Computed values

Compound & Space group & System & Theory & Result & measured \\
\hline
BaTiTeO₆ & P3̄1c, no. 163 & T = 600 K & r2SCAN & cubic-to-harmonic force ratio in percent at classical thermal displacements 20; percent of heat-carrying phonon scattering due to four-phonon processes 11; 100 × κC/(κP + κC) 16 & - \\
TiSe3 & P21/m & (100) surface, ending in Se over Se and Ti, from the bulk band edges & r2SCAN+rVV10 & E_vac − E_VBM 4.8 eV & - \\
C₁₀H₈N₄O₂ & P1̄, no. 2 & - & r2SCAN+rVV10 & slope of Eg versus pressure -114 meV/GPa; calculated band gap volume deformation potential 1.28 eV; calculated hydrostatic deformation potential of the lowest direct gap (dE/d ln V) 1.39 eV; bulk modulus of elasticity 11.2 GPa & - \\
ZrFeRhAl & F-43m & - & r2SCAN & vibrational Helmholtz energy A_vib at 50 K 40 meV/atom; vibrational Helmholtz energy A_vib at 100 K 38 meV/atom; vibrational Helmholtz energy A_vib at 200 K 25 meV/atom; vibrational Helmholtz energy A_vib at 298 K 2 meV/atom; vibrational Helmholtz energy A_vib at 600 K -110 meV/atom; vibrational Helmholtz energy A_vib at 1000 K -317 meV/atom & - \\
Fe–Ge (110) interface & - & - & r2SCAN with HSE06 band edges & n-type SBH 0.52 eV; p-type SBH 0.13 eV & Fe on Ge: Schottky barrier for electrons 0.42 eV (300 K, n-type) \\
film of ZnSnSb₂ (100) on InAs (100), lattice match 3 & - & - & r2SCAN+rVV10 & closest approach of atoms across the junction 2.47 Å & - \\
Ti9Ga2Al & P4/mmm & - & r2SCAN & average Bader volume of Ti 14.2 Å³; average Bader volume of Ga 23.0 Å³; average Bader volume of Al 22.2 Å³ & - \\
CoPdB2 & Pmc21 & 1 + 1 superlattice & PET-OMat-S (machine-learned potential) & K0 226 GPa & - \\